Simulation summary

| Crystal | Symmetry | Functional | Result |
|---|---|---|---|
| VRh$_6$Ga | P4/mmm | r²SCAN | EFG tensor eigenvalue V$_{zz}$ for V -0.20 ×10²¹ V/m²; (V$_{xx}$ − V$_{yy}$)/V$_{zz}$ at the V site 0.00; absolute value of eQV_zz/h at the vanadium nucleus 0.253 MHz; highest ν$_{NQR}$(V) 0.054 MHz; EFG tensor eigenvalue V$_{zz}$ for Ga 0.98 ×10²¹ V/m²; (V$_{xx}$ − V$_{yy}$)/V$_{zz}$ at the Ga site 0.00 |
| Na2CuF4 | P21/c | HSE | maximum magnitude of the atomic-sphere moment μ(Cu) 0.80 μ_B |
| CsMnRhAs$_2$ | I-4m2 | r²SCAN | magnetization M 0.4 Bohr magnetons per atom |
| Ba$_3$CrHf$_2$O$_9$ | C2/m | r²SCAN+U | minimum Cr–O interatomic distance 1.93 angstrom; minimum Hf–O interatomic distance 2.06 angstrom; minimum Ba–O interatomic distance 2.83 angstrom |
| triclinic C9H14EuN3O10S3 | P-1, No. 2 | r²SCAN+rVV10 | electron effective mass m$_n$* (density of states) 11 mₑ; effective density of states for electrons at T = 300 K 9.6e+20 cm⁻³; splitting between the lowest CB and the next like-spin CB 0.04 eV; energy distance to the bottom of the conduction band of opposite spin 3.35 eV; hole eff. mass 9.7 mₑ; m*$_{DOS}$,h 7.4 mₑ |
| Cu2FeSiSe4 | I-42m | r²SCAN | T$_{CW}$ -81 K |
| Li$_2$BaSiSTeSe$_2$ | Cm | r²SCAN | E$_f$ -1.4 eV per atom |
| KIn2TiBr6 | P-1 | r²SCAN+U+rVV10 | electron effective mass 3.60 mₑ |